DFT results

* In₃Ga₃SeS₂Te₃ in P1: HSE06+D3(BJ) volume of the unit cell (12 atoms) 306.1 Å³, volume per atom 25.51 Å³
* Pt₅NiGe₃ in Amm2: PET-OMat-S (machine-learned potential) cell volume V (Z = 2) 276.0 Å³, volume per atom 15.33 Å³
* NiAl₆ in R-3m: EAM (force field) conventional cell volume (hexagonal axes, 21 atoms) 319.2 Å³
* Rh₃Al₅ in P4mm: PBEsol unit cell volume 117.1 Å³, number of formula units Z 1, volume per atom 14.63 Å³
* cubic perovskite SrNbO₃ in Pm-3m: MACE-MPA-0 (machine-learned potential) unit cell volume (5 atoms) 67.86 Å³
* Pb₅SnSe₃Te₃ in P3m1: r²SCAN unit cell volume (Z = 1) 380.4 Å³, volume per atom 31.70 Å³
* CdYPd₅AsP in P4mm: MACE-MPA-0 (machine-learned potential) cell volume 152.6 Å³, number of formula units Z 1
* β-P₄S₅: r²SCAN+D3(BJ) cell volume (18 atoms) 409.4 Å³